crystal  space group  system  theory  remark  result  experiment
La1 Rh2 Si2  No. 139  -  r2SCAN  metallic, and in good metals electrons carry most of the heat  carrier thermal conductivity at 300 K according to the Wiedemann–Franz law 31 W m-1 K-1; K/μ 1.58; longitudinal wave speed c$_L$ 5.65 km s⁻¹; transverse elastic wave velocity v$_t$ 3.31 km s⁻¹; average sound velocity 3.67 km s⁻¹; Debye characteristic temperature 420 K; κ$_{min}$ 1.0 W m-1 K-1  Debye temperature = 330 K
Cd2 Na3 O6 U1  No. 12  -  r²SCAN+U  -  ΔE$_{hull}$ 1 meV atom⁻¹; density 6.55 g/cm3  -
As6 Ba5 In2  No. 55  -  r²SCAN+rVV10  -  average electron effective mass 0.36 m_e  -
tetragonal Mn$_3$Ga  -  -  PBEsol  not the ground state  volume per atom 11.6 Å3/atom  -
Mn1 Pt4 Sb3 Sr2  No. 115  -  r2SCAN  -  heat of formation -0.86 eV atom⁻¹  -
Cd1 F6 Pb1 Rb2  No. 225  -  r²SCAN shifted to the HSE06 gap  -  n$_∞$ 1.58; high-frequency dielectric constant ε$_∞$ 2.49; index of refraction n for 589 nm light 1.60; V-number 38; E$_{onset}$ (direct absorption, α = 1/μm) 5.71 eV; computed absorption onset relative to the band gap 0.78 eV  -
Ba1 Ni1 Zn3  No. 63  -  r2SCAN  -  CIELAB lightness 80; CIELAB a* 2; b* value 0.00; colour coordinate C* (CIELAB) 2  -
Ba1 S5 Sn2  No. 56  -  r²SCAN+rVV10  -  elastic tensor component C$_{11}$ 106 GPa; elastic tensor component C$_{12}$ 32.3 GPa; elastic tensor component C$_{13}$ 19.2 GPa; elastic tensor component C$_{22}$ 65.5 GPa; elastic tensor component C$_{23}$ 27.5 GPa; elastic tensor component C$_{33}$ 47.0 GPa  -
O14 P2 Sr2 Te2 Zn3  No. 14  -  r2SCAN  -  pressure derivative of the band gap -2.3 meV/GPa; computed slope of E$_g$ versus the natural logarithm of volume 0.16 eV; computed dE_g^dir/d ln V 0.34 eV; bulk modulus 67.8 GPa  -
kesterite Ag$_2$ZnSiS$_4$  -  temperature: 300  r2SCAN  -  c-axis κ$_{lat}$ at 300 K from first-principles Boltzmann transport (r²SCAN) 0.60 W m-1 K-1  -
Cr1 Mo1 W6  No. 65  -  r2SCAN  -  shear modulus G 150 GPa; E 386 GPa; Poisson coefficient 0.28; density 16.9 g/cm3; bulk modulus 299 GPa; A$_U$ 0.05  -
Mg4Rh3Ag  R-3m  -  r2SCAN  -  CIELAB lightness 81; CIELAB a* 0.00; b* value 5; colour coordinate C* (CIELAB) 5  -
B2 Fe1 Mn1 Y1  No. 119  -  r2SCAN  -  ε$_2$ at 3 eV excluding the intraband (Drude) term 12; ε$_2$ at 5 eV excluding the intraband (Drude) term 7.4  -
Al1 Na3 O6 Sc2  No. 12  -  r2SCAN  -  mean net atomic charge of Na from Bader analysis 0.86 e; mean net atomic charge of Sc from Bader analysis 2.05 e; mean net atomic charge of Al from Bader analysis 2.57 e; mean net atomic charge of O from Bader analysis -1.54 e  -
O7 Si2 Sr1 Zr1  No. 5  -  r2SCAN  -  strontium phonon band centre 144 cm⁻¹; zirconium phonon band centre 232 cm⁻¹; silicon phonon band centre 586 cm⁻¹; oxygen phonon band centre 488 cm⁻¹  -
ScSb3Se4Te2  -  sheet, +2% uniaxial strain in its plane, at right angles to a shortest lattice vector  LAK  doubtful  electron affinity 4.58 eV  -